* LiAgGa<sub>2</sub>S<sub>4</sub> (I-4), Au dopant on an Ag site, 1 in 4: SOGGA (remark: doubtful: it includes the strain energy of another functional's geometry) substitution energy E<sub>sub</sub> 0.6 eV
* Sn2Mo2S5Se3 (Cm), P substituting for S (next to 3 Sn), 1 in 15: rVV10 substitution energy E<sub>sub</sub> 1.3 eV
* Zn6S3SeTe2 (P1), Cl substituting for S (site 1 of 3), 1 in 6: PET-OMat-S (machine-learned potential) substitution energy E<sub>sub</sub> 0.6 eV
* Mg<sub>2</sub>Th (Fd-3m), La dopant on a Th site, 1 in 8: DFT (PBEsol) substitution energy E<sub>sub</sub> -0.4 eV
* Pt3Al (P4/mbm), Zr substituting for Al, 1 in 8: DFT (PBEsol) substitution energy E<sub>sub</sub> -1.3 eV
* Ti<sub>5</sub>MnIr<sub>6</sub> (Immm), Pt dopant on an Ir site (13-fold site), 1 in 12: HSE06 hybrid DFT (remark: doubtful) substitution energy E<sub>sub</sub> 0.1 eV
* Ti<sub>3</sub>Cu<sub>2</sub>O (P4<sub>1</sub>32), Ni dopant on a Cu site, 1 in 8: HSE06 hybrid DFT (remark: doubtful: it includes the strain energy of another functional's geometry) substitution energy E<sub>sub</sub> -0.4 eV
* Ni<sub>2</sub>In<sub>3</sub> (P-3m1), Na dopant on a Ni site, 1 in 12: DFT-LDA (remark: doubtful: it includes the strain energy of another functional's geometry) substitution energy E<sub>sub</sub> 1.6 eV
* Ga<sub>7</sub>PAs<sub>5</sub>Sb (P1), Pb dopant on a Ga site (site 3 of 7), 1 in 14: r2SCAN meta-GGA (remark: doubtful) substitution energy E<sub>sub</sub> 1.7 eV
* LaNiAl (P21/c), Sn substituting for Al, 1 in 8: HSE06 hybrid DFT (remark: doubtful: it includes the strain energy of another functional's geometry) substitution energy E<sub>sub</sub> -0.4 eV
* CaIrB (C2/m), Hf dopant on a Ca site, 1 in 12: r2SCAN meta-GGA substitution energy E<sub>sub</sub> 1.0 eV
* K2PtTe2 (C2/m), P substituting for Te, 1 in 14: r²SCAN+D3(BJ)-ATM (remark: doubtful: it includes the strain energy of another functional's geometry) substitution energy E<sub>sub</sub> 1.2 eV